Computed values

Task: estimate the r²SCAN+D3 result for Tl2Cu2SnS4 (space group Ibam).
Answer: cell volume V (36 atoms) 807.1 Å³

Task: estimate the WC result for Ni2HfP2 (space group P-3m1, #164).
Answer: cell volume V (5 atoms) 69.78 Å³

Task: estimate the LDA result for wurtzite GaN (space group P63mc).
Answer: cell volume V 44.20 Å³ and number of formula units Z 2

Q: What does revTPSS give for Sn6S5 (space group C2/m)?
A: The cell volume V (22 atoms) is 523.7 Å³ and the volume per atom is 23.81 Å³.

Q: What does PBEsol give for ordered Y3Ga0.5Al0.5N4 (space group C2/m, #12)?
A: The cell volume V (32 atoms) is 413.9 Å³ and the volume per atom is 12.93 Å³.

Task: estimate the r2SCAN result for Cs2P4O11 (space group C2, #5).
Answer: cell volume V 589.9 Å³ and number of formula units Z 2

Task: estimate the r2SCAN result for LiSO3F (space group P63).
Answer: cell volume V (12 atoms) 218.9 Å³

Task: estimate the r2SCAN result for hexagonal WN (space group P-6m2, #187).
Answer: cell volume V (2 atoms) 20.50 Å³ and volume per atom 10.25 Å³

Q: What does r²SCAN+D4 give for MoNO7As (space group C2, #5)?
A: The cell volume V (20 atoms) is 286.2 Å³.

Q: What does MACE-MPA-0 (machine-learned potential) give for Al4B2O (space group Cm, #8)?
A: The cell volume V is 411.4 Å³, the number of formula units Z is 4 and the volume per atom is 14.69 Å³.

Q: What does r2SCAN give for Ca2BiI (space group R-3m)?
A: The cell volume V (hexagonal axes, 12 atoms) is 432.4 Å³.

Task: estimate the r²SCAN+rVV10 result for AlAsSe (space group Pm).
Answer: cell volume V (6 atoms) 159.3 Å³